First-principles data

| Compound | Symmetry | Case | Theory | Remark | Result |
|---|---|---|---|---|---|
| Cu₂C₃S₃ | P1̄ | hole transport | r2SCAN + SOC | The undoped crystal's own electrons and holes change the coefficient by 10 μV/K or more up to 10²¹ per cm³ at 300 K, up to 10²¹ at 600 K and up to 10²¹ at 900 K, and the second set's often at heavier doping and lower temperature too. Those values, of which some even have their sign reversed, hang on the overlap, and on giving electrons and holes the same relaxation time. r2SCAN can close a real gap. HSE06 gives these bands no gap | Seebeck coefficient at 600 K (doping 1e+18 per cm³) -34 μV/K; Seebeck coefficient at 600 K (doping 1e+19 per cm³) -34 μV/K; Seebeck coefficient at 600 K (doping 1e+20 per cm³) -33 μV/K; Seebeck coefficient at 600 K (doping 1e+21 per cm³) -17 μV/K |
| Cu₂Ti₂GeO₈ | C2/m | - | r2SCAN+U, with HSE06's ε∞ | - | static dielectric constant 19 |
| RbCm(SO₄)₂ | P2/c | - | r²SCAN | - | electron density of states mass 39 m_e; effective density of conduction states at 300 K 6.2e+21 per cm³; distance to the next conduction band of its spin 0.02 eV; hole mass 34 m_e; hole density of states mass 21 m_e; effective density of valence states at 300 K 2.5e+21 per cm³ |
| TlSe-type InGaSe₂ | I4/mcm | - | r2SCAN+rVV10 | - | states at the Fermi level per eV per atom of its element (In 5s) 0.070; states at the Fermi level per eV per atom of its element (In 5p) 0.066; states at the Fermi level per eV per atom of its element (Ga 4s) 0.004; states at the Fermi level per eV per atom of its element (Ga 4p) 0.007; states at the Fermi level per eV per atom of its element (Se 4p) 0.060 |
| Zn₀.₄₃In₀.₃₃Sn₀.₂₄O₁.₄₀₅ glass | - | - | r2SCAN+rVV10 | a learned potential made the glass | Cahill-Pohl minimum thermal conductivity at 300 K 0.91 W/(m K); Cahill-Pohl minimum thermal conductivity at high temperature 1.0 W/(m K); longitudinal speed of sound 4.97 km/s; transverse speed of sound 2.48 km/s |
| SrSiSO₂ | P4/mmm | - | r²SCAN | doubtful: the cell and its end members may not have kept one structure | energy of mixing from SrSiO3 and SrSiS3 in the Pm-3m structure 372.1 meV/atom |
| boralsilite (Al₁₆Si₂B₆O₃₇) | - | - | r²SCAN | - | elastic constant (C44) 109 GPa; elastic constant (C55) 98.7 GPa; elastic constant (C66) 102 GPa; elastic constant (C15) -5.2 GPa; elastic constant (C25) 17.4 GPa; elastic constant (C35) 8.9 GPa |
| ScZrGa₄ | Imm2 | - | r²SCAN | - | reflectance (450 nm) 54 %; reflectance (550 nm) 52 %; reflectance (633 nm) 53 %; reflectance (650 nm) 53 % |